Computed values

Task: estimate the PBEsol result for stannite-type Cu₂CdSnTe₄.
Answer: volume of the conventional unit cell 472.0 Å³ and number of atoms in the cell 16

Q: What does GFN1-xTB (tight binding) give for tetragonal Pb₅STe₄ (No. 139)?
A: The volume of the conventional unit cell is 574.1 Å³ and the number of formula units Z is 2.

Q: What does r2SCAN give for Zr2O (P-3m1)?
A: The volume of the conventional unit cell (Z = 1) is 48.29 Å³ and the volume per atom is 16.10 Å³.

Q: What does PBEsol give for trigonal Pd₂Zn₃ (No. 164)?
A: The volume of the conventional unit cell (5 atoms) is 78.22 Å³ and the volume per atom is 15.64 Å³.

Q: What does r2SCAN give for rhombohedral Pt (No. 166)?
A: The volume of the conventional unit cell (hexagonal axes) is 138.3 Å³ and the number of atoms in the cell is 9.

Q: What does r2SCAN give for γ′-Ni₃Ga?
A: The volume of the conventional unit cell is 44.32 Å³ and the number of formula units Z is 1.

Q: What does r2SCAN give for monoclinic K₃Cu₈Te₂S₄ (No. 12)?
A: The volume of the conventional unit cell (Z = 2) is 673.5 Å³.

Q: What does GFN1-xTB (tight binding) give for normal spinel MgGa₂O₄?
A: The volume of the conventional unit cell (Z = 8) is 617.7 Å³ and the volume per atom is 11.03 Å³.